Simulation summary

Calculations on NaLiSnTe2 (sodium lithium tin telluride) (#62) with r²SCAN+rVV10 yield a unit cell volume (Z = 4) of 578.0 Å³.

Calculations on hcp nickel with DFT-LDA yield a conventional cell volume (2 atoms) of 20.14 Å³ and a volume per atom of 10.07 Å³.

With r²SCAN+U, we obtain for Sr6Ca2CoFe7O24 (#35) a conventional cell volume (80 atoms) of 900.0 Å³ and a volume per atom of 11.25 Å³.

With DFT (PBEsol), we obtain for SrNbSbO6 (#8) a cell volume of 265.6 Å³, a number of atoms in the cell of 18 and a volume per atom of 14.75 Å³.

With r²SCAN+rVV10, we obtain for TaNi5 intermetallic (#12) a unit cell volume of 136.5 Å³ and a number of atoms in the cell of 12.

With HSE06+D3, we obtain for Mn5S8 (F-43m) a unit cell volume (52 atoms) of 972.4 Å³.

Calculations on ZrNbInC (zirconium niobium indium carbide) (#164) with OFR2 yield a cell volume (Z = 2) of 134.4 Å³ and a volume per atom of 16.80 Å³.

Calculations on HfTiTa2Ge2 (hafnium titanium tantalum germanide) (#99) with r²SCAN+SOC yield a unit-cell volume of 105.9 Å³ and a number of formula units Z of 1.

With r2SCAN meta-GGA, we obtain for LaYCo6Ni4 intermetallic (#191) a cell volume V (Z = 1) of 168.2 Å³.

Calculations on alpha-dipotassium ditelluride with DFT (PBEsol) yield a unit cell volume of 498.1 Å³ and a number of atoms in the cell of 12.

Calculations on Sc2Mn17C3 (P1) with r2SCAN meta-GGA yield a unit cell volume of 291.3 Å³ and a number of atoms in the cell of 22.

With PET-OMat-S (machine-learned potential), we obtain for YIrAl2 intermetallic (#63) a unit cell volume (Z = 4) of 306.0 Å³.

With r²SCAN+rVV10, we obtain for Mg5GeSb2 (R-3m) a volume of the unit cell (hexagonal axes, 24 atoms) of 580.3 Å³ and a volume per atom of 24.18 Å³.

With MACE-MPA-0 (machine-learned potential), we obtain for Mn6CoNiP8 (manganese cobalt nickel phosphide) (#8) a volume of the unit cell of 364.0 Å³ and a number of formula units Z of 2.

Calculations on CuIn3Se5 (P1) with r²SCAN+rVV10 yield a conventional cell volume of 240.0 Å³ and a number of formula units Z of 1.

With r2SCAN meta-GGA, we obtain for La2ON (#164) a volume of the conventional unit cell (4 atoms) of 70.44 Å³ and a volume per atom of 17.61 Å³.

Calculations on Cs2PbZn2Te4 (cesium lead zinc telluride) (#12) with MACE-MPA-0+D3(BJ) (machine-learned potential) yield a cell volume V (Z = 2) of 652.9 Å³.

Calculations on Ti4In2C (titanium indium carbide) (#58) with r2SCAN meta-GGA yield a unit cell volume (14 atoms) of 238.4 Å³ and a volume per atom of 17.03 Å³.

Calculations on TiSi3C4 (#160) with r2SCAN meta-GGA yield a volume of the conventional unit cell (hexagonal axes, 24 atoms) of 264.1 Å³.

Calculations on Fr2AsIBr4 (#107) with MS0 yield a unit cell volume (16 atoms) of 707.8 Å³ and a volume per atom of 44.24 Å³.

With PET-OMAD-S (machine-learned potential), we obtain for Li3AgBr4 (lithium silver bromide) (#221) a unit cell volume of 169.5 Å³ and a number of formula units Z of 1.

With DFT (PBE), we obtain for MgHf5OsRh4 (R3m) a volume of the conventional unit cell (hexagonal axes) of 579.1 Å³ and a number of atoms in the cell of 33.

With r2SCAN meta-GGA, we obtain for CrZn8 intermetallic (#139) a conventional cell volume (Z = 2) of 254.7 Å³.

With PET-MAD-S 1.6 (machine-learned potential), we obtain for Mg2CdO3 (magnesium cadmium oxide) (#164) a unit cell volume (Z = 1) of 63.24 Å³.

With SevenNet-l3i5 (machine-learned potential), we obtain for RbAu3PBr (#156) a unit cell volume of 189.6 Å³ and a number of formula units Z of 1.

Calculations on L12 Cu3Zn with SevenNet-l3i5 (machine-learned potential) yield a unit-cell volume (4 atoms) of 49.36 Å³.

With DFT (PBE), we obtain for Sn5Ge (tin germanide) (#8) a volume of the conventional unit cell of 840.3 Å³, a number of atoms in the cell of 24 and a volume per atom of 35.01 Å³.

With DFT (PBEsol), we obtain for Ga2AlPAs2 (#156) a volume of the unit cell of 131.5 Å³ and a number of atoms in the cell of 6.

With r2SCAN meta-GGA, we obtain for Au6Zn8Ga intermetallic (#148) a cell volume (hexagonal axes) of 775.7 Å³ and a number of atoms in the cell of 45.

Calculations on Cu3Sn intermetallic (#194) with DFT (PBEsol) yield a unit cell volume (8 atoms) of 110.7 Å³ and a volume per atom of 13.84 Å³.

With DFT (PBEsol), we obtain for Pd6SeS (Amm2) a unit-cell volume of 248.9 Å³ and a number of atoms in the cell of 16.

With HSE06 hybrid DFT, we obtain for Ag4Pt5 intermetallic (#139) a cell volume V of 289.5 Å³ and a number of formula units Z of 2.